First-principles data

DFT-r2SCAN predicts that ReYRa2O6 (Fm-3m, no. 225) has a magnetization M of 0.00 μB/atom.
DFT-r2SCAN predicts that VTaCu6S8 (P-4m2, no. 115) has a maximum polar LO phonon wavenumber of 459 cm⁻¹.